DFT results

| formula | symmetry | system | functional | remark | result |
|---|---|---|---|---|---|
| hexagonal AsB2GeTa4 | P-6m2, No. 187 | - | DFT (r2SCAN) | - | asymmetry parameter of the electric field gradient at As 0.00; modulus of the arsenic nuclear quadrupole coupling e²Qq/h 21.2 MHz; max. NQR freq. (As) 10.6 MHz |
| wurtzite-stannite Cu2S4SnZn | - | - | M08-HX | - | calculated band-gap energy 4.28 eV |
| trigonal Sn5Te4 | P3m1, No. 156 | - | r2SCAN+rVV10 | - | V/N 32.2 Å^3/atom |
| monoclinic FeKMo2O8 | C2/c, No. 15 | - | r2SCAN+U | - | effective hole mass parallel to a 3.9 mₑ; m*h,b 9.1 mₑ |
| monoclinic InSb3SeTe5 | Pm, No. 6 | - | DFT (LDA) | - | V/N 30.0 Å^3/atom |
| tetragonal PtRu | P4/nmm, No. 129 | - | PBEsol+DMFT | - | maximum long-time d-shell magnetic moment in the paramagnetic phase 0.117 μB; instantaneous d-shell moment (maximum over sites) 1.596 μB; effective mass enhancement 1.130 |
| monoclinic CH4LiO3P | P2_1/c, No. 14 | electrons as charge carriers | HSE06 with spin–orbit coupling | - | maximum PF/τ at room temperature 3.2 ×10¹⁰ W/(m K² s); maximum PF/τ at 600 K 8.8 ×10¹⁰ W/(m K² s); maximum PF/τ at 900 K 15 ×10¹⁰ W/(m K² s) |
| orthorhombic AgCs2NbSe4 | Fddd, No. 70 | at 300 K | r2SCAN+rVV10 | - | cubic force at classical thermal amplitudes (% of harmonic) 22; percentage contribution of four-phonon processes to the scattering of heat-carrying phonons 19; 100 × κC/(κP + κC) 19 |
| orthorhombic IrTa4W3 | Pmmm, No. 47 | - | DFT (r2SCAN) | - | N_5d(EF) of Ta in states/(eV·Ta atom) 0.31; N_5d(EF) of W in states/(eV·W atom) 0.55; N_5d(EF) of Ir in states/(eV·Ir atom) 0.44 |
| tetragonal BaIr4Sn6 | I-42m, No. 121 | - | DFT (r2SCAN) | - | R(450 nm) 50 %; R(550 nm) 50 %; R(633 nm) 47 %; R(650 nm) 46 % |
| triclinic C13H16N2S | P-1, No. 2 | - | r2SCAN+rVV10 | - | V/N 9.3 Å^3/atom |
| monoclinic FMoS4V | C2/m, No. 12 | - | r2SCAN+rVV10 | the magnetic order is undecided | largest site-resolved magnetic moment 1.40 μB; magnetization 0.10 T; magnitude of the spin polarisation P at the Fermi energy 19 %; magnetic energy difference ΔE = E_other − EFM (lowest-energy other order) 0.0 meV per magnetic atom |